First-principles data

Formula & Symmetry & System & Method & Result \\
\hline
YAu4Ga2Al & R-3m & - & DFT-r2SCAN & closest Au–Ga contact distance 2.57 angstrom; closest Au–Al contact distance 2.65 angstrom; closest Y–Au contact distance 3.08 angstrom \\
WSe0.233Te1.767 & P6_3/mmc & random substitutional alloy & DFT-HSE06 & calculated SOC-corrected band gap 1.09 eV; calculated direct band gap 1.42 eV; calculated band-gap bowing 0.20 eV \\